{"formula": "AsBe2P3Sn2", "sg": "C2", "xc": "r²SCAN", "magnetic moment [μB per formula unit]": 0.00}
{"formula": "F6FrRh", "sg": "R-3", "xc": "HSE", "remark": "other calculations of this phase find no net moment", "magnetic moment [μB per formula unit]": 2.0}
{"formula": "HfZr3Se2", "sg": "P4mm", "xc": "r²SCAN", "total spin moment [μB/formula unit]": 0.00}
{"formula": "AuFrNpSe3", "sg": "Cmcm", "xc": "r2SCAN+rVV10", "total spin moment [μB/formula unit]": 3.0}
{"formula": "NpO6Sr3", "sg": "R-3", "xc": "r²SCAN", "remark": "the magnetic order is undecided", "magnetic moment [μB per formula unit]": 0.00}
{"formula": "CoFeNi9Pt", "sg": "P3m1", "xc": "GGA-PBE", "remark": "another spin order may be lower", "total spin moment [μB/formula unit]": 10.56}
{"formula": "RbNiNpSe3", "sg": "P21/m", "xc": "r2SCAN+rVV10", "magnetic moment [μB per formula unit]": 0.00}
{"formula": "GeY", "sg": "Pnma", "xc": "GGA-PBEsol", "total spin moment [μB per formula unit]": 0.00}
{"formula": "CsFeMoO5", "sg": "P212121", "xc": "r²SCAN", "total spin moment [μB/formula unit]": 0.00}
{"formula": "I3Li7O2", "sg": "I4/mmm", "xc": "r2SCAN+D4", "total magnetic moment [μB/formula unit]": 0.00}
{"formula": "B2Ta7", "sg": "Pmmm", "xc": "r²SCAN", "net magnetic moment [μB/formula unit]": 0.00}
{"formula": "Cr2Cu2O11V2", "sg": "C2/m", "xc": "PBE+U", "remark": "another spin order may be lower", "total magnetic moment [μB per formula unit]": 2.01}
{"formula": "Ti2B2C", "sg": "P63/mmc", "xc": "GGA-PBEsol", "magnetic moment [μB per formula unit]": 0.00}
{"formula": "F8Pd3Zn", "sg": "Cmmm", "xc": "r2SCAN+rVV10", "total magnetic moment [μB per formula unit]": 0.00}
{"formula": "Ge7Mn6O30Ti5", "sg": "P-1", "xc": "r2SCAN+U", "magnetic moment [μB/formula unit]": 0.00}
{"formula": "antiperovskite Co3InN", "xc": "PBEsol+SOC", "total magnetic moment [μB/formula unit]": 2.49}
{"formula": "O8P3Rb", "sg": "P1", "xc": "r²SCAN", "total magnetic moment per formula unit [μB]": 0.00}
{"formula": "CsHfO5V", "sg": "Pna21", "xc": "r²SCAN", "magnetic moment [μB per formula unit]": 0.00}
{"formula": "CoFe4Sn2", "sg": "R-3m", "xc": "GGA-PBEsol", "remark": "another spin order may be lower", "total magnetic moment [μB/formula unit]": 9.76}
{"formula": "CuGaZr4", "sg": "P4/mcc", "xc": "r²SCAN", "remark": "the magnetic order is undecided", "net magnetic moment [μB/formula unit]": 0.89}
{"formula": "USb", "sg": "Pm-3m", "xc": "r²SCAN", "net magnetic moment [μB per formula unit]": 3.0}
{"formula": "AuCuFePt", "sg": "I-4m2", "xc": "LDA", "remark": "another spin order may be lower", "magnetic moment [μB per formula unit]": 3.43}
{"formula": "Ge2O6Zr", "sg": "Pbcn", "xc": "r²SCAN", "net magnetic moment [μB/formula unit]": 0.00}
{"formula": "CaNi9Sn2", "sg": "P4/mbm", "xc": "r²SCAN", "magnetic moment [μB/formula unit]": 0.00}